Computed values

formula & symmetry & case & functional & surface energy [J/m2] \\
\hline
Ni$_2$Sc$_3$Zn$_9$ (012) & Immm, no. 71 & non-spin-polarized & r²SCAN & 1.26 \\
CdCu$_2$GeSeTe$_3$ (010) & Cm, no. 8 & - & r2SCAN+rVV10 & 0.64 \\
Br$_3$NbO (100) & P$\bar{4}$2$_1$m, no. 113 & - & r2SCAN+rVV10 & 0.15 \\
AlN$_5$Sc$_2$Y$_2$ (110) & C2/m, no. 12 & 12.1 Å thin film & r2SCAN+rVV10 & 2.45 \\